Computed values

V3Si (Fm-3m) by r2SCAN meta-GGA -> unit cell volume 208.5 Å³, number of atoms in the cell 16
MoReSe4 (P-6m2) by PBE+D3(BJ) -> unit cell volume (Z = 1) 115.8 Å³
AlSnTaO<sub>6</sub> (P2<sub>1</sub>2<sub>1</sub>2, orthorhombic) by r²SCAN+rVV10 -> unit cell volume 763.2 Å³, number of formula units Z 8
GaInP<sub>2</sub> (P3m1, trigonal) by GFN1-xTB (tight binding) -> unit cell volume 96.45 Å³, number of atoms in the cell 4
KHCl<sub>2</sub> (I4/mcm, tetragonal) by SevenNet-0 (machine-learned potential) -> unit cell volume 386.0 Å³, number of formula units Z 4, volume per atom 24.13 Å³
YbPuRu<sub>2</sub> (R-3m, rhombohedral) by r2SCAN meta-GGA -> unit cell volume (hexagonal axes, Z = 3) 233.0 Å³, volume per atom 19.42 Å³
MgMoF<sub>6</sub> (R-3, rhombohedral) by r²SCAN+U+rVV10 -> unit cell volume (hexagonal axes) 301.7 Å³, number of formula units Z 3, volume per atom 12.57 Å³
Sr<sub>5</sub>Si<sub>7</sub> (P2<sub>1</sub>/m, monoclinic) by r²SCAN+rVV10 -> unit cell volume (24 atoms) 603.1 Å³